Calculated properties

formula & symmetry & method & R at λ = 450 nm [%] & R at λ = 550 nm [%] & R at λ = 633 nm [%] & R at λ = 650 nm [%] \\
\hline
SmRu2B2 & Fddd & r2SCAN meta-GGA & 47 & 53 & 53 & 52 \\